First-principles data

Ge2Si9C (space group P3m1) | PET-MAD-S 1.6 (machine-learned potential) | cell volume V (Z = 1) 228.3 Å³ | volume per atom 19.03 Å³
AuBS2 (space group C2/c) | r²SCAN+rVV10 | cell volume V (16 atoms) 331.4 Å³
LaPtZn2 (space group Cmcm) | r²SCAN | cell volume V 321.1 Å³ | number of atoms in the cell 16
SrPdC3 (space group P6/mmm) | r²SCAN | cell volume V 150.2 Å³ | number of formula units Z 2
Y4CdBr12 (space group C2/m) | r²SCAN+rVV10 | cell volume V (68 atoms) 2459 Å³ | volume per atom 36.16 Å³
Li3Mg2ZnN3 (space group Imm2) | r²SCAN | cell volume V 179.3 Å³ | number of formula units Z 2
Ba3Al4Si (space group P6_3mc) | r²SCAN | cell volume V 450.4 Å³ | number of formula units Z 2
Sc2SiS (space group Cmcm) | r²SCAN | cell volume V (Z = 4) 286.6 Å³ | volume per atom 17.91 Å³
YHfZr7Al3 (space group Amm2) | r²SCAN | cell volume V (24 atoms) 513.6 Å³
La3Co (space group Pnma) | SevenNet-l3i5 (machine-learned potential) | cell volume V (Z = 4) 478.5 Å³ | volume per atom 29.91 Å³
NiMn6Cl14 (space group P-3) | r²SCAN+U+rVV10 | cell volume V 456.8 Å³ | number of atoms in the cell 21
NaCu9 (space group P4/nmm) | r²SCAN+rVV10 | cell volume V (20 atoms) 277.0 Å³
CdB12H12 (space group Cc) | r²SCAN+rVV10 | cell volume V (100 atoms) 883.0 Å³ | volume per atom 8.830 Å³
In2Ga2AlSb5 (space group R3m) | HSE | cell volume V (hexagonal axes) 942.8 Å³ | number of formula units Z 3 | volume per atom 31.43 Å³
SrSnSSe (space group P4/mmm) | r²SCAN0 | cell volume V 110.0 Å³ | number of atoms in the cell 4
Nb4Fe2N (space group Fd-3m) | r²SCAN | cell volume V 1596 Å³ | number of formula units Z 16
VRu5 (space group Cmmm) | GGA-PBEsol | cell volume V 160.0 Å³ | number of atoms in the cell 12
sodium tetrathioarsenate (space group P-43m) | GGA-PBEsol | cell volume V (Z = 1) 318.1 Å³
ordered MgS0.5Te0.5 (space group P1) | GGA-PBEsol | cell volume V (16 atoms) 439.1 Å³
Dy4Ni3Ge (space group Pmm2) | r²SCAN | cell volume V 163.9 Å³ | number of formula units Z 1
Tl2CdSnTe4 (space group I-42m) | r²SCAN+rVV10 | cell volume V 522.6 Å³ | number of formula units Z 2
PaRu3C (space group Pm-3m) | r²SCAN | cell volume V (5 atoms) 71.70 Å³
Eu2PaO4Cl (space group P4/mmm) | r²SCAN | cell volume V (Z = 1) 135.4 Å³
La2Fe2Se5 (space group Cmc2_1) | r²SCAN | cell volume V 844.6 Å³ | number of atoms in the cell 36